Calculated properties

BaV2O6 (barium vanadium oxide) (C222) / LDA, of the electrons alone, at long wavelengths / refr. index: 2.006 / linear birefringence: 0.099